Calculated properties

r2SCAN meta-GGA gives Sc4Ru3Sn (#166) an energy above hull of 7 meV/atom, a cohesive energy of 5.42 eV/atom, a states at Fermi level of 0.44 per eV per atom, an unenhanced Sommerfeld coefficient of 8.40 mJ/(mol K²), a density of 7.09 g/cm³ and a formation energy with spin-orbit coupling of -0.634 eV/atom.